DFT results

compound & space group & theory & remark & result \\
\hline
CdVCl$_{4}$ & C2/m & r²SCAN+U+rVV10 & - & magnetic moment per formula unit 0.00 μB \\
NiPdF4 & P-421m & r²SCAN+U & - & total magnetic moment 0.00 μB/formula unit \\
Y$_{2}$NiP$_{2}$ & P6$_{3}$/mmc & r²SCAN & - & magnetic moment 0.00 μB per formula unit \\
Er$_{3}$Mg$_{4}$ & I4/mmm & r²SCAN & 4f moments left out & magnetic moment 0.00 μB per formula unit \\
BaSbS$_{2}$F & Pc & r²SCAN+rVV10 & - & net magnetic moment 0.00 μB per formula unit \\
Ni$_{4}$TiSiO$_{8}$ & F-43m & PBE+U & another spin order may be lower & total magnetic moment per formula unit 7.99 μB \\
Pt$_{3}$Pb$_{3}$Bi$_{4}$ & P4/m & r²SCAN & - & net magnetic moment 0.00 μB per formula unit \\
YbRu$_{3}$B$_{2}$ & P6/mmm & r²SCAN & - & total spin moment 0.9 μB/formula unit \\
Rb$_{2}$MnSnBr$_{6}$ & Fm-3m & r²SCAN+U+rVV10 & - & total magnetic moment per formula unit 0.00 μB \\
Ra$_{2}$HgBi$_{2}$ & I4/mmm & r²SCAN+rVV10 & - & total spin moment 0.00 μB/formula unit \\
La3Pd4 & R-3 & r²SCAN & - & magnetic moment 0.00 μB per formula unit \\
CuMn$_{2}$AlO$_{6}$ & P1 & r²SCAN+U & - & net moment per formula unit 2.0 μB \\
Th$_{2}$ZrO$_{6}$ & Immm & r²SCAN & - & total spin moment 0.00 μB/formula unit \\
Y$_{3}$ThFe$_{6}$Rh$_{2}$Ge$_{8}$ & Cm & r²SCAN & - & magnetic moment 0.00 μB per formula unit \\
Hg2(CN)Cl & P4/nmm & r²SCAN+rVV10 & - & magnetic moment 0.00 μB/formula unit \\
magnesium antimonate & P-31m & HSE & - & total magnetic moment per formula unit 0.00 μB \\
indium monosulfide & I4/mmm & HSEsol & - & total magnetic moment 0.00 μB per formula unit \\
Y$_{6}$Au$_{2}$S & P2$_{1}$/c & r²SCAN & - & total magnetic moment 1.24 μB per formula unit \\
BiMg$_{15}$Si$_{8}$O$_{32}$ & R-3m & r²SCAN0 & the magnetic order is undecided & total magnetic moment 1.00 μB/formula unit \\
CaFe$_{2}$B$_{6}$ & Immm & r²SCAN & - & magnetic moment per formula unit 0.00 μB \\
Dy2Pd3Ga5 & Ibam & r²SCAN & 4f moments left out & total spin moment per formula unit 0.00 μB \\
Li$_{3}$Al$_{2}$Ge$_{3}$ & P6$_{3}$/mcm & r²SCAN & - & magnetic moment 0.00 μB/formula unit \\
SnSb$_{4}$Se$_{4}$ & P-3m1 & r²SCAN+rVV10 & - & total magnetic moment 0.00 μB/formula unit \\
BaGaPbH & P3m1 & HSE & - & total spin moment 0.00 μB per formula unit \\